Calculated properties

compound  space group  functional  result
C18H15Cl6NO5  P1  hybrid DFT (HSE06)  calculated E_gap 4.05 eV
MnBa2Si2O7Cl  P4bm  r²SCAN+U  absolute value of the nuclear quadrupole coupling constant of manganese 22.8 MHz; highest nuclear quadrupole resonance frequency of manganese 6.85 MHz; principal component of the electric field gradient at the silicon site -3.29 ×10²¹ V/m²; silicon electric field gradient (EFG) asymmetry parameter 0.76; principal component of the electric field gradient at the chlorine site 5.99 ×10²¹ V/m²; chlorine electric field gradient (EFG) asymmetry parameter 0.00